DFT results

Ag₂GeTe₃ (Cc, monoclinic); HSE06 + spin-orbit coupling; intrinsic conductivity normalised by the scattering time τ along the axis of highest σ at 300 K 0.0047 ×10¹⁸ per Ω m s; intrinsic conductivity normalised by the scattering time τ along the axis of highest σ at 600 K 0.19 ×10¹⁸ per Ω m s; intrinsic conductivity normalised by the scattering time τ along the axis of highest σ at 900 K 0.80 ×10¹⁸ per Ω m s; undoped electrical conductivity over relaxation time along the second principal axis at 300 K 0.0029 ×10¹⁸ per Ω m s; undoped electrical conductivity over relaxation time along the second principal axis at 600 K 0.12 ×10¹⁸ per Ω m s; undoped electrical conductivity over relaxation time along the second principal axis at 900 K 0.50 ×10¹⁸ per Ω m s